Q: What does r2SCAN meta-GGA give for Cd2SnSiP4 (I-4)?
A: The magnetic moment per formula unit is 0.00 μB.

Q: What does DFT (PBE) give for SmAlGe (I4₁md) (remark: other calculations of this phase find no net moment)?
A: The magnetic moment per formula unit is 5.81 μB.

Task: estimate the WC result for LiAgMn2TiSe6 (P312) (remark: another spin order may be lower).
Answer: magnetic moment per formula unit 7.78 μB

Task: estimate the r2SCAN meta-GGA result for LuPtSi (P6̄2m).
Answer: magnetic moment per formula unit 0.00 μB

Task: estimate the r2SCAN meta-GGA result for ZrTa₂ (I4/mmm).
Answer: magnetic moment per formula unit 0.00 μB

Task: estimate the r²SCAN+rVV10 result for ThSnNTe₂ (P4/nmm).
Answer: magnetic moment per formula unit 0.00 μB

Q: What does r2SCAN meta-GGA give for Cu5RuO4 (C2/m) (remark: the magnetic order is undecided)?
A: The magnetic moment per formula unit is 0.00 μB.

Task: estimate the LDA (VWN) result for SmTlSe₂ (R3̄m) (remark: other calculations of this phase find no net moment).
Answer: magnetic moment per formula unit 5.08 μB